First-principles data

Pt₂S₃Se, two-dimensional structure; LDA; ionization potential 6.28 eV
tetragonal CsSbClF₃ (space group #121), (112) facet, outermost layer half a plane of Cl, subsurface Cs, from the bulk band edges; r²SCAN; surface ionization energy 5.99 eV
monoclinic CdSn₅O₆ (cadmium tin oxide) (space group #6), two-dimensional structure, 2 ML; PBEsol+D3(BJ) (remark: doubtful); surface ionization energy 3.89 eV
tetragonal Ba₃Lu₂O₆ (barium lutetium oxide) (space group #139), (001) facet, outermost layer O, subsurface Ba, from the bulk band edges; HSE; surface ionization energy 5.17 eV